First-principles data

Ag2CdSiTe2Se2 [Fmm2, orthorhombic] (at 300 K) was studied in r2SCAN+rVV10, where its cubic forces at classical thermal displacements percent of harmonic equals 23, its four phonon percent of heat carrying phonons scattering equals 31 and its tunnelling percent of conductivity equals 26. Within r2SCAN meta-GGA, YSc2N3 [Immm] (at 600 K) is found to have a cubic forces at classical thermal displacements percent of harmonic of 15, a four phonon percent of heat carrying phonons scattering of 17 and a tunnelling percent of conductivity of 12. calcium yttrium oxide (CaY2O4) [Cmcm, orthorhombic] (at 600 K) was studied in r2SCAN meta-GGA, where its cubic forces at classical thermal displacements percent of harmonic equals 21, its four phonon percent of heat carrying phonons scattering equals 22 and its tunnelling percent of conductivity equals 25. Within r2SCAN+U, chromium zirconium tantalum oxide (CrZrTaO6) [P42nm, tetragonal] (at 600 K) is found to have a cubic forces at classical thermal displacements percent of harmonic of 20, a four phonon percent of heat carrying phonons scattering of 12 and a tunnelling percent of conductivity of 17. the Zr-Ni-Al-Bi compound Zr2Ni2AlBi [I-42d, tetragonal] (at 300 K) was studied in r2SCAN meta-GGA, where its cubic forces at classical thermal displacements percent of harmonic equals 12, its four phonon percent of heat carrying phonons scattering equals 2 and its tunnelling percent of conductivity equals 2. zinc manganese fluoride (ZnMn2F6) [P42/mnm, tetragonal] (at 300 K) was studied in r2SCAN+U, where its cubic forces at classical thermal displacements percent of harmonic equals 23, its four phonon percent of heat carrying phonons scattering equals 14 and its tunnelling percent of conductivity equals 13. Within r2SCAN+rVV10, Cu2CdSnTe2S2 [Fmm2, orthorhombic] (at 300 K) is found to have a cubic forces at classical thermal displacements percent of harmonic of 22, a four phonon percent of heat carrying phonons scattering of 19 and a tunnelling percent of conductivity of 2. LiFePO4 [Cmcm, orthorhombic] (at 300 K) was studied in r2SCAN+U, where its cubic forces at classical thermal displacements percent of harmonic equals 15, its four phonon percent of heat carrying phonons scattering equals 8 and its tunnelling percent of conductivity equals 6. LaS2 [Pnma] (at 600 K) was studied in r2SCAN meta-GGA, where its cubic forces at classical thermal displacements percent of harmonic equals 24, its four phonon percent of heat carrying phonons scattering equals 9 and its tunnelling percent of conductivity equals 17. γ-BiB3O6 [P21/c, monoclinic] (at 300 K) was studied in r2SCAN meta-GGA, where its cubic forces at classical thermal displacements percent of harmonic equals 10, its four phonon percent of heat carrying phonons scattering equals 5 and its tunnelling percent of conductivity equals 14. SrVTeO6 [P312] (at 300 K) was studied in r2SCAN meta-GGA, where its cubic forces at classical thermal displacements percent of harmonic equals 15, its four phonon percent of heat carrying phonons scattering equals 4 and its tunnelling percent of conductivity equals 10. Within r2SCAN+rVV10, HgVO3 [P-1] (at 300 K) is found to have a cubic forces at classical thermal displacements percent of harmonic of 16, a four phonon percent of heat carrying phonons scattering of 19 and a tunnelling percent of conductivity of 10.